DFT results

At the r2SCAN+rVV10 level, Cs2GeO2 (space group No. 2) shows an energy above hull of 64 meV/atom, a cohesive energy of 3.87 eV/atom and a density of 4.89 g/cm³.
At the r²SCAN level, B8O (space group Cm) shows an energy above hull of 20 meV/atom, a cohesive energy of 6.38 eV/atom and a density of 2.57 g/cm³.
According to r²SCAN, RaScF5 (space group No. 63) has an energy above hull of 7 meV/atom, a cohesive energy of 5.60 eV/atom, a density of 6.07 g/cm³ and a formation energy with spin-orbit coupling of -4.187 eV/atom.
According to r2SCAN+rVV10, calcium iodide (CaI2) (space group No. 164) has an energy above hull of 0.0 meV/atom, a cohesive energy of 3.56 eV/atom, a density of 4.05 g/cm³ and a formation energy with spin-orbit coupling of -1.830 eV/atom. When CaI2 (P-3m1) is measured, the cohesive energy is 224.7 kcal/mol, the density is 3956 kg/m³, or 3.956 g/cm³ (298 K) and the formation enthalpy is -128.49 kcal/mol, or -1.8573 eV/atom (298 K).
At the r²SCAN level, dicalcium hexaborate (Ca2B6O11) (space group No. 14) shows an energy above hull of 0.0 meV/atom, a cohesive energy of 6.68 eV/atom and a density of 2.89 g/cm³.
At the r2SCAN+rVV10 level, Tl2HfCl4F2 (space group No. 12) shows an energy above hull of 45 meV/atom, a cohesive energy of 4.33 eV/atom, a density of 6.00 g/cm³ and a formation energy with spin-orbit coupling of -2.242 eV/atom.
According to r²SCAN, LiAg(NO3)2 (space group C2/c) has an energy above hull of 35 meV/atom, a cohesive energy of 3.74 eV/atom and a density of 3.41 g/cm³.
According to r²SCAN, Li5CuS3 (space group C2/c) has an energy above hull of 15 meV/atom, a cohesive energy of 3.57 eV/atom and a density of 2.41 g/cm³.
According to r²SCAN, BaB2S4 (space group No. 9) has an energy above hull of 0.0 meV/atom, a cohesive energy of 4.90 eV/atom and a density of 3.15 g/cm³.
According to r2SCAN+U+rVV10, KCuMnCl5 (space group No. 15) has an energy above hull of 53 meV/atom and a density of 2.83 g/cm³.
According to r²SCAN, Nb2CoIrSn2 (space group Pm) has an energy above hull of 20 meV/atom, a cohesive energy of 5.66 eV/atom, a density of 9.99 g/cm³ and a formation energy with spin-orbit coupling of -0.454 eV/atom.
According to r²SCAN, orthorhombic CaHfO3 (space group Pnma) has an energy above hull of 0.0 meV/atom, a cohesive energy of 7.05 eV/atom, a density of 6.98 g/cm³ and a formation energy with spin-orbit coupling of -3.652 eV/atom. When it is measured, the formation enthalpy is -433 kcal/mol (298 K).
According to r2SCAN+U, Ca5Co2Sc2O12 (space group No. 5) has an energy above hull of 71 meV/atom and a density of 3.90 g/cm³.
According to r2SCAN+U, Cu8Fe2O5(PO4)4 (space group No. 12) has an energy above hull of 16 meV/atom and a density of 4.31 g/cm³.
At the r2SCAN+rVV10 level, C2H6NI2 (space group No. 2) shows an energy above hull of 91 meV/atom, a cohesive energy of 3.62 eV/atom, a density of 3.16 g/cm³ and a formation energy with spin-orbit coupling of -0.241 eV/atom.
According to r²SCAN, AgH2As3O9 (space group P-1) has an energy above hull of 0.0 meV/atom, a cohesive energy of 3.90 eV/atom and a density of 4.46 g/cm³.
At the r²SCAN level, Mg2PaOsO8 (space group No. 65) shows an energy above hull of 35 meV/atom, a cohesive energy of 5.87 eV/atom, a density of 6.94 g/cm³ and a formation energy with spin-orbit coupling of -2.493 eV/atom.
According to r²SCAN, LuTiO3Br (space group C2/m) has an energy above hull of 0.0 meV/atom, a cohesive energy of 6.39 eV/atom and a density of 6.39 g/cm³.
At the r2SCAN+rVV10 level, C13H19ClINO (space group P-1) shows an energy above hull of 140 meV/atom, a cohesive energy of 4.49 eV/atom, a density of 1.63 g/cm³ and a formation energy with spin-orbit coupling of -0.185 eV/atom.
According to r²SCAN, InGa2F9 (space group No. 150) has an energy above hull of 25 meV/atom, a cohesive energy of 4.18 eV/atom and a density of 4.65 g/cm³.
At the r²SCAN level, Ag2PdF8 (space group No. 12) shows an energy above hull of 37 meV/atom, a cohesive energy of 2.89 eV/atom and a density of 5.32 g/cm³.
According to r²SCAN, Li2AgRuCl8 (space group No. 10) has an energy above hull of 29 meV/atom, a cohesive energy of 3.00 eV/atom and a density of 3.19 g/cm³.
According to r2SCAN+rVV10, CsPb3Br7 (space group No. 12) has an energy above hull of 44 meV/atom, a cohesive energy of 3.08 eV/atom, a density of 5.81 g/cm³ and a formation energy with spin-orbit coupling of -1.144 eV/atom.
At the r2SCAN+rVV10 level, C2H8Ag2ClN5O3S2 (space group No. 2) shows an energy above hull of 242 meV/atom, a cohesive energy of 3.86 eV/atom and a density of 2.87 g/cm³.